{"compound": "Al₁₀O₁₆Zn", "space_group": "R3m, no. 160", "system": "free carriers (electrons)", "method": "HSE06 + SOC", "thermopower at 900 K for a doping level of 1e+18 cm⁻³ [μV K⁻¹]": -518, "thermopower at 900 K for a doping level of 1e+19 cm⁻³ [μV K⁻¹]": -322, "thermopower at 900 K for a doping level of 1e+20 cm⁻³ [μV K⁻¹]": -143}
{"compound": "Sr3Ti2O5F4", "space_group": "I4/mmm", "system": "electrons", "method": "HSE06 + SOC", "thermopower at 900 K for a doping level of 1e+18 cm⁻³ [μV K⁻¹]": -686, "thermopower at 900 K for a doping level of 1e+19 cm⁻³ [μV K⁻¹]": -489, "thermopower at 900 K for a doping level of 1e+20 cm⁻³ [μV K⁻¹]": -300, "thermopower at 900 K for a doping level of 1e+21 cm⁻³ [μV K⁻¹]": -161}
{"compound": "Ba2Bi2O5", "space_group": "P4/mmm", "system": "electrons", "method": "HSE06 + SOC", "thermopower at 900 K for a doping level of 1e+18 cm⁻³ [μV K⁻¹]": -39, "thermopower at 900 K for a doping level of 1e+19 cm⁻³ [μV K⁻¹]": -42, "thermopower at 900 K for a doping level of 1e+20 cm⁻³ [μV K⁻¹]": -70, "thermopower at 900 K for a doping level of 1e+21 cm⁻³ [μV K⁻¹]": -57}
{"compound": "C-type Lu₂O₇Si₂", "system": "p-type transport", "method": "r²SCAN + SOC", "thermopower at 900 K for a doping level of 1e+18 cm⁻³ [μV K⁻¹]": 869, "thermopower at 900 K for a doping level of 1e+19 cm⁻³ [μV K⁻¹]": 671, "thermopower at 900 K for a doping level of 1e+20 cm⁻³ [μV K⁻¹]": 473, "thermopower at 900 K for a doping level of 1e+21 cm⁻³ [μV K⁻¹]": 276}